First-principles data

Crystal, Symmetry, Functional, Remark, Formation energy per atom [eV/atom]
rhombohedral ZnCu₂Ag₂, R-3m, r²SCAN, -, 0.1
Sn2Se3, R-3m, r²SCAN+rVV10, -, -0.4
orthorhombic ordered Sn₀.₆Si₀.₁Ge₀.₃, Imm2, optB86b-vdW, doubtful: it includes the strain energy of another functional's geometry, 0.1
tetragonal In₂PtRh, P4/mmm, r²SCAN, -, -0.5
monoclinic C₄H₂O₄Pb, P2₁/c, r²SCAN+rVV10, -, -0.8
orthorhombic Ti₃SiC, Cmcm, r²SCAN, -, -0.9
tetragonal GaAg₂SrGe, I4mm, r²SCAN, -, -0.4
cubic IrAmRa₂O₆, Fm-3m, r²SCAN, -, -2.4
orthorhombic GaV₂Ge₂, Cmce, r²SCAN, -, -0.2
KSrVO4, Pnma, r²SCAN, -, -2.9
rhombohedral Al₂Cd₂O₅, R3m, MACE-MPA-0 (machine-learned potential), -, -2.1
orthorhombic SnPt₂RhBa₈, Cmmm, r²SCAN, -, -0.5